Simulation summary

When Hg4CdSe5 [I-4m2] is calculated with r2SCAN+rVV10, the solar absorptance αs (opaque) is 71 %, the daylight transmission at 10 nm thickness is 48 %, the hyperbolic window width is 0.00 eV and the ⟨ε2^inter⟩ (800–2500 nm) is 3.8. We ran r2SCAN on Ba2ZnSi [Amm2] and found that its solar absorptance αs (opaque) is 56 %, its daylight transmission at 10 nm thickness is 35 %, its hyperbolic window width is 0.00 eV and its ⟨ε2^inter⟩ (800–2500 nm) is 23. When Hg2TeSe [R3m] is calculated with r2SCAN+rVV10, the solar absorptance αs (opaque) is 66 %, the daylight transmission at 10 nm thickness is 40 %, the hyperbolic window width is 0.00 eV and the ⟨ε2^inter⟩ (800–2500 nm) is 4.3.